Computed values

| crystal | functional | remark | vibrational entropy at 300 K [k_B per atom] | ZPE [meV atom⁻¹] |
|---|---|---|---|---|
| amorphous SiO2-B2O3 (molar ratio 77.3:22.7) | r2SCAN+rVV10 | a learned potential made the glass | 1.67 | 114 |
| amorphous N15Si85 (mass density 2.255 g cm⁻³) | r2SCAN+rVV10 | a learned potential made the glass | 2.24 | 67.4 |